- LaCoNi (space group P-6m2, no. 187): r2SCAN+SOC magnetic anisotropy energy (MAE) 0.13 meV per magnetic atom
- MnPt2Te6 (space group C2/m, no. 12): r2SCAN+SOC magnetic anisotropy energy (MAE) 1.4 meV per magnetic atom, spin magnetisation 0.16 T